DFT results

Crystal, Space group, Theory, Cell volume [Å³], Number of atoms in the cell, Volume per atom [Å³]
Ga3InN3Sb, Pmm2, PBE, 128.4, 8, 16.05